Calculated properties

compound; space group; method; result
rhombohedral RhO3 (rhodium trioxide); R-3c; r²SCAN; volume of the conventional unit cell (hexagonal axes, 24 atoms) 245.5 Å³
orthorhombic La4P3Se; Cmmm; r2SCAN+rVV10; "volume of the conventional unit cell 443.5 Å³; number of atoms in the cell 16"
rhombohedral Pb3Cd2Se5 (lead cadmium selenide); R-3m; r²SCAN; "volume of the conventional unit cell (hexagonal axes, Z = 3) 801.8 Å³; volume per atom 26.73 Å³"
BiPTe2I2; Pm; PET-OMat-S+D3(BJ) (machine-learned potential); volume of the conventional unit cell (6 atoms) 202.5 Å³
monoclinic Co8Mg3LiCsSi16O40F8; C2; r2SCAN+U+rVV10; "volume of the conventional unit cell 1960 Å³; number of atoms in the cell 154"
rhombohedral TlYbO2 (thallium ytterbium oxide); R-3m; r²SCAN; "volume of the conventional unit cell (hexagonal axes, Z = 3) 192.7 Å³; volume per atom 16.06 Å³"
orthorhombic NbInTlRbTe4; I222; PET-OMat-S (machine-learned potential); "volume of the conventional unit cell 629.7 Å³; number of formula units Z 2"
rhombohedral Ga5P3Sb2; R3m; HISS; "volume of the conventional unit cell (hexagonal axes) 694.6 Å³; number of formula units Z 3"
rhombohedral HgGeF6; R-3; r²SCAN; volume of the conventional unit cell (hexagonal axes, 24 atoms) 321.6 Å³
rhombohedral Ca3YNi8 intermetallic; R3m; r²SCAN; volume of the conventional unit cell (hexagonal axes, 36 atoms) 541.4 Å³
rhombohedral Li2SbVO6; R-3; DFT-LDA; "volume of the conventional unit cell (hexagonal axes, Z = 3) 283.8 Å³; volume per atom 9.460 Å³"
orthorhombic WOI3; Immm; r2SCAN+rVV10; volume of the conventional unit cell (20 atoms) 601.2 Å³
trigonal ScZrTiOs3 intermetallic; P3m1; r²SCAN; "volume of the conventional unit cell 96.90 Å³; number of atoms in the cell 6"
CuPt-ordered GaInAs2; -; PET-OMAD-S (machine-learned potential); "volume of the conventional unit cell (hexagonal axes) 306.1 Å³; number of formula units Z 3"
tetragonal BaSr2As2 (barium strontium arsenide); I-42d; r²SCAN; volume of the conventional unit cell (80 atoms) 2745 Å³
trigonal WSSe; P-3m1; DFT-LDA; volume of the conventional unit cell (Z = 2) 109.5 Å³
monoclinic Au2Al3Si5 (gold aluminum silicide); P21/m; r²SCAN; volume of the conventional unit cell (80 atoms) 1546 Å³
tetragonal HfGeAs; P4/nmm; r²SCAN; "volume of the conventional unit cell (6 atoms) 110.7 Å³; volume per atom 18.45 Å³"
cubic Cu2ZnO4 (copper zinc oxide); Fd-3m; r2SCAN+rVV10; "volume of the conventional unit cell 560.0 Å³; number of atoms in the cell 56"
orthorhombic MgSnO3 (magnesium metastannate); Cmcm; GGA-PBEsol; "volume of the conventional unit cell 217.3 Å³; number of atoms in the cell 20"
Mg2Zn2OF6; Pmmn; GGA-PBEsol; "volume of the conventional unit cell 234.0 Å³; number of formula units Z 2"
BaMg; P4/mmm; DFT-LDA; "volume of the conventional unit cell (2 atoms) 74.07 Å³; volume per atom 37.03 Å³"
trigonal GaGeTe3; P-31m; HSE06+D3(BJ); volume of the conventional unit cell (Z = 2) 279.8 Å³
cubic Ag (silver); Im-3m; GGA-PBE; "volume of the conventional unit cell 36.02 Å³; number of atoms in the cell 2"
cubic Li3As (lithium arsenide); Fm-3m; PW91; "volume of the conventional unit cell (Z = 4) 234.3 Å³; volume per atom 14.64 Å³"
trigonal Rb2MnI6 (rubidium manganese iodide); P-3m1; GGA-PBE; volume of the conventional unit cell (9 atoms) 422.8 Å³
monoclinic ZrSnSe4 (zirconium tin selenide); P2/m; PBE+D3(BJ); "volume of the conventional unit cell 151.1 Å³; number of atoms in the cell 6"
rhombohedral TlSbTe2 (thallium antimony telluride); R-3m; r2SCAN+rVV10; volume of the conventional unit cell (hexagonal axes, Z = 3) 401.3 Å³
V2Cl; C222; PET-OMAD-S (machine-learned potential); "volume of the conventional unit cell 85.25 Å³; number of atoms in the cell 6"
Pb5Si2C; P3m1; mBEEF; "volume of the conventional unit cell 221.3 Å³; number of formula units Z 1"
Mn2(PO4)F; C2/c; r2SCAN+U; "volume of the conventional unit cell 768.0 Å³; number of formula units Z 8"
orthorhombic CdNa2BrCl3; Amm2; PET-OMAD-S (machine-learned potential); "volume of the conventional unit cell 359.0 Å³; number of formula units Z 2"